r²SCAN+rVV10 shifted to the HSE06 gap gives GeSb4Se7 in P-3m1 a RI (long-wavelength limit) of 5.07, an optical dielectric constant of 25.7, a n(589 nm) of 6.09, an optical anisotropy Δn in the long-wavelength limit of 0.335, a birefringence at a wavelength of 589 nm of 0.287 and a direct absorption edge (α = 1 μm⁻¹) of 0.78 eV.
DFT (r2SCAN) gives LaMnZn11 in C2/m a La 5d contribution to N(EF) in states per eV per La atom of 0.55, a La 4f contribution to N(EF) in states per eV per La atom of 0.075, a Mn 3d contribution to N(EF) in states per eV per Mn atom of 0.52 and a Zn 3d contribution to N(EF) in states per eV per Zn atom of 0.006.
r²SCAN+U shifted to the HSE06 gap predicts that Na2SrUBr8 in P2/m has a refractive index at 589 nm in a direction 36° from the a axis of 1.76, a refractive index at 589 nm for light polarized along b of 1.79 and a refractive index n for 589 nm light polarised at 38° to the c axis of 1.81.
DFT (r2SCAN) gives Cu6PS5Br in R3c a Vzz(P) of -0.154 ×10²¹ V/m², an EFG asymmetry parameter η at the P site of 0.00, a Vzz(Br) of -14.8 ×10²¹ V/m², an EFG asymmetry parameter η at the Br site of 0.00, a Br NQCC (absolute value) of 111 MHz and a highest-frequency Br NQR line of 55.3 MHz.
DFT (r2SCAN) gives the (150) face of Pd2Sb in Cmc2_1 a surface energy σ of 0.9 J/m2.
DFT (r2SCAN) gives Sr2Cu2ZrSe5 in C2/m (at 300 K) a κ_lat of 1.1 W/m·K, a lattice contribution to thermal conductivity in the isotopically pure limit of 1.1 W/m·K, a lattice thermal conductivity at a grain size of 100 nm of 0.98 W/m·K, a lattice thermal diffusivity of 0.67 mm²/s, a constant-volume volumetric heat capacity ρc_v of 1.70 MJ/(m³ K) and a heat-capacity-weighted anharmonic linewidth (% of frequency) of 5.1.
r²SCAN+U predicts that BaZnVF7 in P2_1/c has a Zn NQCC (absolute value) of 11.8 MHz, a highest-frequency Zn NQR line of 3.18 MHz, a Vzz(V) of -9.60 ×10²¹ V/m², an EFG asymmetry parameter η at the V site of 0.19, a V NQCC (absolute value) of 12.1 MHz and a highest-frequency V NQR line of 2.58 MHz.
DFT (r2SCAN) predicts that Ce2Si7 in Cmmm has a N(EF) of 0.76 per eV per atom.
DFT (r2SCAN) gives MgGa2GeO6 in P-1 a formation energy from the elements of -2.2 eV/atom.
PET-MAD (a learned potential that was trained on r²SCAN), at its own relaxed structure and not DFT's gives rock-salt LiBr in Fm-3m a formation energy from the elements of -1.7 eV/atom. Experiment gives it a formation enthalpy of -83.9 kcal/mol, or -1.82 eV/atom (NaCl type, 298 K).
SevenNet-0 (machine-learned potential) predicts that MnPd5 in P-62m (remark: not the ground state) has a bulk elastic modulus of 143 GPa.
DFT (r2SCAN) predicts that ScHf2TaCo8 in R3m has a mean Bader effective charge QB of Sc of 1.50 e, a mean Bader effective charge QB of Hf of 1.43 e, a mean Bader effective charge QB of Ta of 0.87 e and a mean Bader effective charge QB of Co of -0.65 e.
r²SCAN shifted to the HSE06 gap gives NaBeVO4 in I-4 a RI (long-wavelength limit) of 1.82, an optical dielectric constant of 3.32, a n(589 nm) of 1.87, an optical anisotropy Δn in the long-wavelength limit of 0.028, a birefringence at a wavelength of 589 nm of 0.032 and an Abbe number of 27.
r²SCAN+U+rVV10 gives NaMnInCl6 in P4_2nm an ab-plane effective electron mass of 0.59 m_e and a conduction-band effective mass along c of 0.83 m_e.
DFT (r2SCAN) gives HfZr2IrAg2Al3 in Amm2 a second-order elastic constant C44 of 55.3 GPa, a second-order elastic constant C55 of 88.1 GPa and a second-order elastic constant C66 of 89.9 GPa.
hybrid DFT (HSE06) gives the Mg(i) defect in magnesium metaphosphate (MgP2O6) in C2/c (remark: further charges may be stable) a (2+/0) level relative to the valence band maximum of 4.25 eV and a (2+/0) level's depth below the conduction band minimum of 3.49 eV.